In3GaP4 (P-43m), Mg on Ga's site, in the growth that favours it most | r2SCAN with HSE06 band edges | defect formation enthalpy with the Fermi energy at midgap: 0.28 eV
trigonal manganese chromium telluride (Mn₃Cr₂Te₈) (P3̄m1) | HSE06 hybrid DFT | calculated bandgap energy: 0.00 eV
orthorhombic rubidium gold neptunium telluride (RbAuNpTe₃) (Cmcm) | r2SCAN+rVV10 | unsigned on-site spin magnetic moment (Np, w/ SOC): 3.18 μ_B
orthorhombic SrTeO₄ (Pbcn) | r2SCAN meta-GGA | elastic shear modulus: 27.0 GPa | Young's modulus of elasticity: 73.2 GPa | lateral contraction ratio ν: 0.35 | crystallographic density Dx: 5.01 g/cm3 | bulk modulus B: 81.7 GPa | AU: 4.6
amorphous Sb10Te75Se15 | r2SCAN+rVV10 (remark: a learned potential made the glass; this method failed its lab check; its conductivities tend to be low) | AF thermal conductivity at 100 K: 0.140 W m⁻¹ K⁻¹ | AF thermal conductivity at 150 K: 0.145 W m⁻¹ K⁻¹ | AF thermal conductivity at 200 K: 0.147 W m⁻¹ K⁻¹ | AF thermal conductivity at 250 K: 0.148 W m⁻¹ K⁻¹ | AF thermal conductivity at 400 K: 0.149 W m⁻¹ K⁻¹ | AF thermal conductivity at 500 K: 0.149 W m⁻¹ K⁻¹
amorphous WO3, Ce on W's site, mean over sites | HSE06 hybrid DFT (remark: this method missed its lab check; a learned potential made the glass; only 2 of 6 sites gave a value) | E_vert(-1→0) referenced to the valence band maximum: 1.06 eV | vertical CTL (-1 → 0) depth from the CBM: 2.67 eV
rhombohedral PrGa₃(BO₃)₄ (R32) | r2SCAN meta-GGA | crystallographic density Dx: 4.93 g/cm3 | energy relative to competing phases: 7 meV atom⁻¹
La3BiO (Pm-3m) | r2SCAN+rVV10 | absorption cross section per unit volume of a small sphere in water from 400 to 700 nm: 23 μm²/μm³ | absorption cross section per unit volume of a small sphere in water from 700 to 1350 nm: 8.4 μm²/μm³
AuIn2 (P21/m) | r2SCAN meta-GGA | distance between the nearest gold and indium atoms: 2.74 angstrom
Te₇₀In₁₈Se₁₂ glass | r2SCAN+rVV10 (remark: a learned potential made the glass; its conductivities tend to be high) | Cahill minimum lattice thermal conductivity at 300 K: 0.24 W m⁻¹ K⁻¹ | Cahill–Pohl κ_min in the high-temperature limit: 0.24 W m⁻¹ K⁻¹ | longitudinal speed of sound: 2.26 km/s | S-wave velocity: 1.19 km/s
trigonal Cd₂SnS₂Se (P3m1), (112̄0) surface plane, d_slab = 4.0 Å | r2SCAN meta-GGA | surface ionization potential (IP): 5.78 eV
triclinic C₆H₁₄N₄S₂ (P1̄) | r2SCAN+rVV10 | hydrostatic pressure coefficient of the energy gap: -34.7 meV/GPa | calculated change in band gap per unit volumetric strain: 0.41 eV | calculated V(∂Eg^dir/∂V): 0.49 eV | bulk modulus B: 11.7 GPa
tetragonal intermetallic Sr₅Pt₂Sn (I4/mcm) | WC (remark: doubtful: it includes the strain energy of another functional's geometry) | formation energy: -0.79 eV atom⁻¹
hexagonal lanthanum cobalt gallium germanide (La₃CoGa₃Ge₂) (P6̄2m) | r2SCAN meta-GGA | DOS at the Fermi level: 0.38 per eV per atom
triclinic intermetallic Ti₄Ta₂Nb₂Mo (P1̄) | r2SCAN meta-GGA | ħω_p (intraband, unscreened): 3.92 eV | minimum unscreened plasma energy over polarizations: 3.62 eV | lowest volume plasmon energy Ep: 9.99 eV | Q_LSP (−ε′/ε″) at 633 nm: 0.24 | solar absorptivity of the opaque material: 36 % | luminous transmittance of a 10 nm thick film: 27 %
monoclinic copper silicide (Cu₅Si₃) (P2₁/m) | r2SCAN meta-GGA | crystallographic density Dx: 6.29 g/cm3 | energy relative to competing phases: 48 meV atom⁻¹ | cohesive energy (E_coh): 4.20 eV atom⁻¹ | Fermi-level density of states: 0.24 per eV per atom
orthorhombic zirconium palladium bismuth antimonide (Zr₄Pd₂Bi₃Sb₃) (Fmm2) | N12 (remark: doubtful: it includes the strain energy of another functional's geometry) | formation energy: -0.50 eV atom⁻¹
monoclinic CuSeO₄ (C2/c), 600 K | r2SCAN meta-GGA | cubic anharmonicity of the forces at classical thermal amplitudes as a percentage of the harmonic term: 23 | percentage contribution of four-phonon processes to the scattering of heat-carrying phonons: 26 | percent of lattice heat conduction due to interband phonon tunneling: 18
cubic cesium mercury lead chloride (Cs₂HgPbCl₆) (Fm3̄m) | r2SCAN meta-GGA | formation energy: -1.58 eV atom⁻¹
orthorhombic Sc₄As₃Se (Cmmm), (010) surface plane, Sc₂AsSe-terminated, with Sc₂As₂ beneath | r2SCAN meta-GGA | electron work function: 3.37 eV
rhombohedral Pb₈Cd(BO₃)₆ (R3̄) | r2SCAN shifted to the HSE06 gap | refractive index n (λ → ∞): 2.00 | ε∞: 3.99 | real refractive index (589 nm): 2.06 | zero-frequency electronic birefringence Δn(0): 0.079 | birefringence at 589 nm: 0.091 | V-number: 24
tetragonal barium indium germanide (Ba₅InGe₂) (I4/mcm) | r2SCAN meta-GGA | magnetization M: 0.10 μB/atom
orthorhombic barium lanthanum titanium oxide (BaLa₂Ti₃O₁₀) (Cmcm) | r2SCAN meta-GGA | ΔE_hull: 0.0 meV atom⁻¹ | cohesive energy (E_coh): 6.84 eV atom⁻¹ | crystallographic density Dx: 5.60 g/cm3
triclinic C₁₅H₁₀F₃N₅O₂ (P1̄) | r2SCAN+rVV10 shifted to the HSE06 gap | calculated onset energy in excess of the band gap Eg: 0.00 eV | direct absorption edge (α = 10 μm⁻¹): 2.79 eV | α at 589 nm (direct transitions only): 0.00 per μm | limiting efficiency of a 0.5-micrometre-thick solar cell based on the direct absorption spectrum: 12.3 %
orthorhombic intermetallic V₁₂ZnGa₃ (Pmmm) | r2SCAN meta-GGA | ⟨q_Bader⟩(V): 0.39 e | ⟨q_Bader⟩(Zn): -1.12 e | ⟨q_Bader⟩(Ga): -1.19 e
Rb2KNp2O7 (P-1) | r2SCAN+U | largest local spin moment inside an integration sphere: 1.66 μ_B
monoclinic silver titanium oxide (Ag₂Ti₄O₉) (C2/m), N replacing O, 4i site at (0.39, 0, 0.55), in equilibrium with the host's decomposition products | r2SCAN with HSE06 band edges (remark: further charges may be stable) | defect formation energy at the valence band maximum (q = -1): 5.70 eV
Sr2YF8 (P-1) | r2SCAN meta-GGA | elastic shear modulus: 29.0 GPa | Young's modulus of elasticity: 74.6 GPa | lateral contraction ratio ν: 0.29 | crystallographic density Dx: 4.57 g/cm3 | bulk modulus B: 48.0 GPa | AU: 3.2
tetragonal niobium ruthenium aluminum boride (Nb₅Ru₁₀AlB₄) (P4/m) | r2SCAN meta-GGA | abs(CQ) for B: 0.158 MHz | highest-frequency B NQR line: 0.082 MHz
tetragonal sodium aluminum telluride (NaAlTe₂) (I4/mcm), 300 K | r2SCAN+rVV10 | intragranular κ_lat along the a axis (grain size 100 nm): 0.49 W m⁻¹ K⁻¹ | b-axis κph within one 100 nm crystallite: 0.49 W m⁻¹ K⁻¹ | phonon thermal conductivity in the c direction inside one 100 nm grain: 1.7 W m⁻¹ K⁻¹
rhombohedral intermetallic TiTa₃RuCo₇ (R3m), Cu replacing Ru, sublattice concentration 1/4 | r2SCAN meta-GGA (remark: doubtful) | substitutional energy: 0.88 eV
Ge0.75Si0.25/Ge0.5Si0.5 interface on a (110) Ge0.75Si0.25 substrate | HSE06 with spin–orbit coupling | conduction band offset ΔEc (positive if lower in Ge0.75Si0.25): -0.152 eV | valence band offset ΔEv (positive if lower in Ge0.5Si0.5): 0.171 eV | calculated band gap of Ge0.75Si0.25: 0.943 eV | calculated band gap of Ge0.5Si0.5: 0.962 eV